According to r²SCAN+U, brannerite-type MnV2O6 (C2/m) has a volume of the unit cell of 203.2 Å³ and a number of atoms in the cell of 18. According to r²SCAN+rVV10, C8H6Br2CuN2 (#12) has a unit cell volume (Z = 4) of 871.7 Å³ and a volume per atom of 11.47 Å³.